[r2SCAN+rVV10] InTa2Te4 [Imm2]: states at Fermi level with spin-orbit coupling = 0.51 per eV per atom
[r2SCAN+rVV10] alpha-V2O5 [Pmmn, No. 59]: vibrational free energy (50 K) = 79 meV/atom, vibrational free energy (100 K) = 77 meV/atom, vibrational free energy (200 K) = 69 meV/atom, vibrational free energy (298 K) = 54 meV/atom, vibrational free energy (600 K) = -25 meV/atom, vibrational free energy (1000 K) = -184 meV/atom
[r2SCAN+rVV10] Al2BaSe2S2 [Cccm, No. 66]: nearest neighbours (Al–S) = 2.25 Å, nearest neighbours (Al–Se) = 2.40 Å, nearest neighbours (Ba–S) = 3.31 Å
[r2SCAN] CuIr2Ge [Fm-3m, No. 225]: electrons per atom (filled shells, Ge 4p) = 2.8, band centre from the Fermi level (filled shells, Ge 4p) = -5.52 eV
[r2SCAN] Al2BaGe2 (10-12) [P-3m1, No. 164]: surface energy = 0.7 J/m2
[r2SCAN] Ca3BaSi10O6N12 [P1, No. 1]: elastic constant (C45) = 17.8 GPa, elastic constant (C46) = -3.7 GPa, elastic constant (C56) = -1.0 GPa
[PBEsol] ZrSrO2S [P4mm, No. 99]: lowest optical phonon at the zone centre (negative if imaginary) = 141.7 cm⁻¹, mean electronic relative permittivity = 4.950, long-wavelength refractive index (mean over directions) = 2.225, birefringence (extraordinary less ordinary index) = 0.140
[AM05] Zn2SrCl5F [Cm, No. 8]: mean electron effective mass = 0.65 m_e
[r2SCAN] Al2CuFe [P4/mmm, No. 123]: width of hyperbolic range = 0.16 eV, mean interband ε2 from 800 to 2500 nm = 22
[r2SCAN] Ta2Zn3O8 [C2/c, No. 15]: elastic constant (C46) = -0.9 GPa
[HSE06] Co2N [Pnnm, No. 58]: calculated least direct gap = 0.61 eV
[HSE06] chalcopyrite SnCdAs2 (remark: doubtful): calculated widest gap near the Fermi level = 0.292 eV, calculated gap between filled and empty levels = 0.292 eV; vs measured: band gap = 0.26 eV (chalcopyrite)
[r2SCAN] alpha-VIr [Cmmm], (100) surface, ending in V over V: work function = 4.0 eV
[r2SCAN] Si7C (210) [P-43m, No. 215]: surface energy = 1.3 J/m2
[r2SCAN+rVV10] C8H12N2O8Zn [P2_1/c, No. 14]: mean Bader basin volume (N) = 12.7 Å³, mean Bader basin volume (H) = 2.9 Å³, mean Bader basin volume (Zn) = 8.9 Å³, mean Bader basin volume (C) = 8.7 Å³, mean Bader basin volume (O) = 17.5 Å³
[HSE06] GaAlSSe2 [Pmm2, No. 25], (2,2) superlattice: formation energy = -0.9 eV/atom
[r2SCAN+rVV10] U3NaCs3S8 [R-3m, No. 166]: magnetisation = 0.15 T
[r2SCAN] Ca4AuIn [P21/m]: states at the Fermi level per eV per atom of its element (Ca 3d) = 0.50, states at the Fermi level per eV per atom of its element (Au 5d) = 0.031, states at the Fermi level per eV per atom of its element (In 5s) = 0.022, states at the Fermi level per eV per atom of its element (In 5p) = 1.03
[r2SCAN] SnPd5Se2, manganese incorporated on the palladium sublattice (MnPd) (10-fold site) in a sheet, 1 of 20 replaced (remark: doubtful: the moment doesn't fit the electron count, so bands are partly filled on this k-mesh): net spin moment of the cell = 4.108 μB, largest spin moment on one atom = 4.005 μB
[r2SCAN+SOC] CuBa2N2 (100) [I4/mmm, No. 139], film thickness 4.0 Å: surface energy = 0.6 J/m2
[r2SCAN+rVV10] RuSn7Cd8Cu16Te16S16 (100) [Fmm2, No. 42]: surface energy = 0.5 J/m2
[r2SCAN] AgMgCl3 [R-3, No. 148]: calculated widest gap near the Fermi level = 3.616 eV, calculated gap between filled and empty levels = 3.616 eV
[r2SCAN+U] RhCoCuF6 [Pc, No. 7]: formation energy = -1.9 eV/atom
[HSE06] AlN, tungsten diffusing interstitially, wurtzite, q = +2, unpaired electrons: 2 (remark: this method missed its lab check): migration barrier (within the (0 0 1) plane) = 2.04 eV
[r2SCAN + spin-orbit coupling] Cd2SiP4O14 [C2/c, No. 15]: valence spin splitting = 0.00 meV, valence spin splitting coefficient α = 0.00 eV Å, conduction spin splitting = 0.00 meV, conduction spin splitting coefficient α = 0.00 eV Å
[r2SCAN+U] CoInTeO6 [P312]: highest polar longitudinal frequency = 742 cm-1
[r2SCAN+rVV10] orthorhombic BiSbSe3: calculated least direct gap with spin-orbit coupling = 0.81 eV
[r2SCAN] CuGa5S8 [P-42m]: static dielectric constant = 9
[LAK] Ca10Ge16B6O51 [Pba2, No. 32]: formation energy = -2.4 eV/atom
[PBEsol] VYO4 [P2/c, No. 13] (remark: doubtful: it relaxed to a cell whose proportions differ from the given one's by over 8%): bulk modulus = 152 GPa; vs measured: VYO4 (I41/amd): bulk modulus = 138 GPa
[r2SCAN] YW3B4 [Pmm2]: interband ε2 (0.5 eV) = 59, interband ε2 (0.75 eV) = 39, interband ε2 (1 eV) = 26, interband ε2 (1.25 eV) = 25, interband ε2 (1.5 eV) = 27, interband ε2 (2 eV) = 29
[r2SCAN+rVV10] a-Si2Te5S3 (remark: a learned potential made the glass; this method failed its lab check; its conductivities tend to be low): Allen-Feldman thermal conductivity at 300 K = 0.127 W/(m K), thermal diffusivity at 300 K = 0.112 mm²/s